Computed values

hybrid DFT (HSE06) gives Eu2Te4O11 [C2/c] a calculated energy gap of 2.61 eV. DD-r2SCANH with spin-orbit coupling gives gamma-lanthanum metaborate a calculated energy gap of 8.80 eV. hybrid DFT (HSE06) predicts that RbPaSe2Cl [P21/m, no. 11] has a calculated energy gap of 2.34 eV. hybrid DFT (HSE06) gives Sr2Au2Sn [C2/m, no. 12] a calculated energy gap of 0.00 eV. hybrid DFT (HSE06) predicts that Cd2SnSiN4 [Pmn21] has a calculated energy gap of 1.39 eV. r2SCAN+rVV10 predicts that K2CeScSe4 [P2/m, no. 10] has a calculated energy gap of 0.51 eV. DFT (r2SCAN) gives TiPt4 [R-3m] a calculated energy gap of 0.00 eV. r2SCANh gives ScGaAl2N4 [Cmmm, no. 65] a calculated energy gap of 3.39 eV. rev-vdW-DF2 predicts that berndtite (stannic sulfide) [P-3m1, no. 164] (shear strain of +2.25% between the [1-100] and [0001] directions) has a calculated energy gap of 1.14 eV. Measurements on SnS2 (P-3m1) find a band gap of 2.21 eV (single crystal, grown by chemical vapor transport). DD-r2SCANH with spin-orbit coupling gives Li7BiS2 [C2/m, no. 12] a calculated energy gap of 2.30 eV. GW (G0W0@PBEsol) gives AsP3 [R3] a calculated energy gap of 1.49 eV. DD-r2SCANH predicts that PrAsTe [Pnma, no. 62] (remark: 4f levels left out) has a calculated energy gap of 0.41 eV.